Calculated properties

Task: estimate the r2SCAN result for niobium [Fd-3m, No. 227].
Answer: resistivity at 300 K 39.7 μΩ cm
In experiments on Nb (Im-3m), the resistivity is 14.5 μΩ cm (295 K).

Task: estimate the r²SCAN shifted to the HSE06 gap + SOC result for BaAgBiSe3 [P21/m].
Answer: calculated onset above band gap 0.39 eV, onset of direct absorption at 10 per μm 2.11 eV, direct absorption at 589 nm 9.9 per μm and efficiency of an ideal solar cell 0.5 μm thick by direct absorption 22.9 %

Q: What does HSE06 give for a complex of a B substitutional on Ga and a Si substitutional on Ga (B_Ga–Si_Ga) in α-gallium nitride (remark: shallow levels aren't counted)?
A: The only stable charge is 1 e.

Task: estimate the r2SCAN result for TcFe10NiBaO19 [P63mc, No. 186].
Answer: bulk modulus 179 GPa

Task: estimate the r²SCAN with HSE06 band edges result for Se on P's site in CaGa2P2 [P63/mmc] (remark: further charges may be stable).
Answer: transition level above valence band (+1/-1) 0.69 eV and transition level below conduction band (+1/-1) 0.07 eV

Task: estimate the HSE06 result for a Pb-on-Zr antisite (Pb_Zr) in ordered PbZr0.5Ti0.5O3 [P4mm, No. 99].
Answer: transition level above valence band (0/-2) 2.11 eV and transition level below conduction band (0/-2) 1.37 eV

Q: What does r2SCAN give for CsCl-type LaTl [Pm-3m]?
A: The plasma energy is 3.5 eV, the root mean square Fermi speed is 0.46 ×10⁶ m/s, the states of both spins at Fermi level is 0.72 per eV per atom, the electron phonon coupling lambda is 0.40, the transport electron phonon coupling is 0.62 and the phonon energy below which half of the transport coupling lies is 4.6 meV.

Task: estimate the r2SCAN result for CuPt6Mg [Fm-3m, No. 225].
Answer: shear modulus 77.9 GPa, Young's modulus 209 GPa, Poisson ratio 0.34, density 17.6 g/cm³, hydrostatic bulk modulus 224 GPa and universal anisotropy index 0.38

Q: What does r2SCAN give for Pd12Cr3Mg [P4/mmm, No. 123]?
A: The shear modulus is 54.4 GPa, the Young's modulus is 147 GPa, the Poisson ratio is 0.35, the density is 10.2 g/cm³, the hydrostatic bulk modulus is 161 GPa and the universal anisotropy index is 1.4.

Q: What does r2SCAN give for Sc2YIO8 [Cmmm, No. 65]?
A: The formation energy is -2.52 eV/atom.

Task: estimate the r2SCAN result for In2Al5As4Sb3 [R3m].
Answer: calculated smallest direct gap 0.159 eV

Task: estimate the r2SCAN result for Pr2(HPO3)3·H2O [P21/c, No. 14].
Answer: elastic constant (C46) -0.5 GPa

Q: What does r2SCAN give for Zn2PtMgAc [Imm2, No. 44]?
A: The field gradient Vzz (Ac) is 15.8 ×10²¹ V/m², the field gradient's asymmetry (Ac) is 0.28, the field gradient Vzz (Mg) is 0.80 ×10²¹ V/m², the field gradient's asymmetry (Mg) is 0.69, the quadrupole coupling size (Mg) is 3.86 MHz and the highest NQR line (Mg) is 1.08 MHz.

Q: What does GW (G₀W₀@r²SCAN) give for HfZr3S8 [R-3m]?
A: The calculated band gap is 1.92 eV.

Task: estimate the HSE06 + SOC result for AlGaN (Al fraction 0.25)/AlN, strained to AlN (0001).
Answer: electron barrier from the first layer into the second 1.14 eV, calculated first layer's gap 3.86 eV and calculated second layer's gap 5.64 eV

Q: What does r²SCAN+rVV10 give for Y6AsTe3S2 [C2/m, No. 12]?
A: The resistivity times mean free path along worst axis is 66.0 ×10⁻¹⁶ Ω m².